Sr8Fe2Ru2O13 (C2/m) by r2SCAN+U -> net moment 0.00 μB per atom
NaBaSb (P4/nmm) by DFT (LDA) -> computed smallest direct gap 0.523 eV
Sr2PdPt2 (Immm) by DFT (r2SCAN) -> nearest neighbours (Pt–Pt) 2.69 Å, nearest neighbours (Pd–Pt) 2.71 Å, nearest neighbours (Sr–Pt) 3.10 Å
C18H20CoN4O6 (P-1) by r2SCAN+rVV10 -> electrons per atom (filled shells, C 2p) 2.6, band centre from the valence band top (filled shells, C 2p) -5.88 eV, electrons per atom (filled shells, O 2p) 4.8, band centre from the valence band top (filled shells, O 2p) -5.07 eV
ScFeRu4Ga2 (P4/mmm) by r2SCAN+SOC -> orbital moments (spins along c, Fe) 0.052 μB
NdPdGe2 (Cmcm) by DFT (r2SCAN) -> resistivity at 300 K 30.0 μΩ cm
Cd5ZnS3Se3 (P3m1), -0.75% biaxial strain in the (10-10) plane by HSE06@PBE -> computed band gap 1.52 eV
FrRbVSe3 (C2/m) by hybrid DFT (HSE06) -> computed band gap 2.27 eV
Hf6SnC (R-3) by DFT (r2SCAN) -> states at the Fermi level per eV per atom of its element (Hf 5d) 0.71, states at the Fermi level per eV per atom of its element (Sn 5s) 0.009, states at the Fermi level per eV per atom of its element (Sn 5p) 0.095, states at the Fermi level per eV per atom of its element (C 2p) 0.14
La4IrPt2 (C2/m) by DFT (r2SCAN) -> elastic constant (C46) -3.7 GPa
Na4CaP6O18 (C2/c) by DFT (r2SCAN) -> mean electron mass 0.53 electron masses
Ru2B3 (P63/mmc), Nb on the Ru site, 1 out of 16 by DFT (LDA) -> density of states within about 0.4 eV of the Fermi level 0.240 states/eV per atom
Mg15GaSi15BAs32 (110) (P1) by DFT (r2SCAN) -> surface energy 0.71 J/m²
Sc3AsS (P21/m) by r2SCAN+SOC (remark: doubtful: it includes the strain energy of another functional's geometry) -> energy of formation -1.50 eV per atom
luzonite-type Ga0.75Al0.25As by DFT (r2SCAN) -> isochoric specific heat at 298 K 0.341 J/(g K)
InGeTe3 (R-3) by r2SCAN+rVV10 and r2SCAN -> mean longitudinal polar phonon 16 meV